{"formula": "BaLaNi2As2", "sg": "P-3m1, No. 164", "xc": "PBEsol+DMFT", "electronic specific heat coefficient [mJ/(mol K²)]": 7.182}
{"formula": "Co2Al3Si", "sg": "Pn-3m, No. 224", "xc": "PBEsol+DMFT", "electronic specific heat coefficient [mJ/(mol K²)]": 13.212}
{"formula": "WPd3", "sg": "Pm-3m, No. 221", "xc": "PBEsol+DMFT", "electronic specific heat coefficient [mJ/(mol K²)]": 19.952}
{"formula": "La2Ru2GeSi", "sg": "P4mm", "case": "at 4 GPa", "xc": "PBEsol+DMFT", "electronic specific heat coefficient [mJ/(mol K²)]": 10.554}
{"formula": "Au3Pd", "sg": "P63/mmc", "xc": "PBEsol+DMFT", "electronic specific heat coefficient [mJ/(mol K²)]": 2.628}
{"formula": "La2Pd2PBiO2", "sg": "P4mm, No. 99", "case": "at 10 gigapascals", "xc": "PBEsol+DMFT", "electronic specific heat coefficient [mJ/(mol K²)]": 7.040}
{"formula": "Co3Pt", "sg": "P-6m2, No. 187", "xc": "PBEsol+DMFT", "electronic specific heat coefficient [mJ/(mol K²)]": 81.64}
{"formula": "TiAuIn", "sg": "Cmcm", "xc": "PBEsol+DMFT", "electronic specific heat coefficient [mJ/(mol K²)]": 12.627}